formula; space group; functional; result
Ni₄Au; C2/m; EAM (force field); "volume of the unit cell 121.6 Å³; number of atoms in the cell 10; volume per atom 12.16 Å³"
SrRu₂Si₂; I4/mmm; r2SCAN meta-GGA; "volume of the unit cell 183.5 Å³; number of formula units Z 2; volume per atom 18.35 Å³"
SrWO₄; I4₁/amd; MS0; volume of the unit cell (Z = 4) 412.2 Å³
Ru₃Pd₃Al₅Ga; Cmm2; r2SCAN meta-GGA; "volume of the unit cell (24 atoms) 328.9 Å³; volume per atom 13.70 Å³"
GeSi₃; P3m1; r2SCAN+rVV10; "volume of the unit cell 247.1 Å³; number of atoms in the cell 12"
YNiGa₄; Cmcm; r2SCAN meta-GGA; volume of the unit cell (Z = 4) 403.4 Å³
CaFeRuB2; I-4m2; r2SCAN meta-GGA; "volume of the unit cell 143.6 Å³; number of formula units Z 2"
SnSiGe₂; P-4m2; DFT (PBE); "volume of the unit cell (4 atoms) 102.6 Å³; volume per atom 25.65 Å³"